DFT results

crystal, space group, method, remark, result
Ga3AlZn4Sc2, "C222, #21", r2SCAN+SOC, -, unit-cell volume 336.8 Å³; number of formula units Z 2
Cr4ZnCuO8, "I-4m2, #119", MACE-MPA-0 (machine-learned potential), doubtful, unit-cell volume (Z = 2) 300.9 Å³
AlN, Fm-3m, MEAM (force field), -, unit-cell volume (8 atoms) 68.48 Å³
ZnMn2Ca2As2O2, "I4/mmm, #139", r2SCAN, -, unit-cell volume 293.4 Å³; number of atoms in the cell 18
CoH, "P63/mmc, #194", PBE, -, unit-cell volume (4 atoms) 25.48 Å³
KCsCl6, "P2/m, #10", r2SCAN+rVV10, -, unit-cell volume 227.2 Å³; number of formula units Z 1
AgAlS2, R3m, PET-MAD-S 1.6 (machine-learned potential), -, "unit-cell volume (hexagonal axes, 12 atoms) 221.4 Å³"
UAg3Br2F6, "C2/m, #12", r2SCAN+U, -, unit-cell volume 490.3 Å³; number of atoms in the cell 24; volume per atom 20.43 Å³